## (O₂)Zn₂F₅ (space group Cmmm)
r²SCAN results
ΔE_hull: 41 meV per atom
cohesive energy per atom: 3.15 eV/atom
electronic DOS g(EF): 0.39 per eV per atom
bare linear specific-heat coefficient γb: 8.28 mJ/(mol K²)
mass density: 4.16 g/cm³